Calculated properties

| Compound | experimental value | Functional | Remark | Result |
|---|---|---|---|---|
| Ir2P/diamond(111) | - | r²SCAN with HSE06 band edges | this method failed its lab check | φ_Bn 4.43 eV; φ_Bp 0.86 eV |
| P213 RhSi(110) contact to Pnma LaLuO3(100) | - | r²SCAN+rVV10 with HSE06 band edges | this method failed a lab check: a barrier's change between two metals on one substrate | φ_Bn 2.85 eV; φ_Bp 3.70 eV |
| Ta/SiGe(001) | - | r²SCAN with HSE06 band edges | this method failed a lab check: a barrier's change between two contacts on one III–V crystal; this method failed a lab check: a barrier's change between two nitrides or other such compounds on Si or Ge | φ_Bn 0.56 eV; φ_Bp 0.48 eV |
| I4/mcm Cr5B3(112) contact to P63/mmc Li3As(0001) | - | r²SCAN+rVV10 with HSE06 band edges | this method failed a lab check: a barrier's change between two metals on one substrate | φ_Bn -0.257 eV; φ_Bp 1.34 eV |
| Pnma Fe3C(110) contact to R-3m RbLaS2(10-14) | - | r²SCAN+rVV10 with HSE06 band edges | this method failed a lab check: a barrier's change between two metals on one substrate | φ_Bn 0.901 eV; φ_Bp 2.53 eV |
| P42/mnm IrO2(101) on P63mc CdSe(10-10) | - | r²SCAN+rVV10 with HSE06 band edges | this method failed a lab check: a barrier's change between two metals on one substrate | φ_Bn 0.652 eV; φ_Bp 0.805 eV |
| Zn/GaAs(110) | Zn on GaAs: Schottky barrier for electrons 0.81 eV (film, 1e+16 carriers per cm³, MOCVD-grown GaAs, metal deposited in UHV, I-V), Schottky barrier for holes 0.35 eV (p-type, after heat-induced Zn penetration of native oxide) | r²SCAN with HSE06 band edges | this method failed a lab check: a barrier's change between two contacts on one III–V crystal; this method failed a lab check: a barrier's change between two nitrides or other such compounds on Si or Ge | φ_Bn 0.62 eV; φ_Bp 0.60 eV |
| interface between Cu3Au(111) and AlF3(10−10) | - | r²SCAN+rVV10 with HSE06 band edges | - | φ_Bn 2.54 eV |
| P4/mmm MnPt(101) contact to P3221 SiO2(10-10) | - | r²SCAN+rVV10 with HSE06 band edges | this method failed a lab check: a barrier's change between two metals on one substrate | φ_Bn 4.20 eV; φ_Bp 3.67 eV |
| P21/m HfTe3(10-1) contact to Fm-3m CeO2(110) | - | r²SCAN+rVV10 with HSE06 band edges | this method failed a lab check: a barrier's change between two metals on one substrate | φ_Bn 0.835 eV; φ_Bp 2.64 eV |
| interface between Cu(111) and CaMoO4(001) | - | r²SCAN+rVV10 with HSE06 band edges | - | φ_Bn 0.62 eV |
| Cmc21 MoP2(010) contact to Fm-3m Rb2Se(111) | - | r²SCAN+rVV10 with HSE06 band edges | this method failed a lab check: a barrier's change between two metals on one substrate | φ_Bn 2.23 eV; φ_Bp 0.40 eV |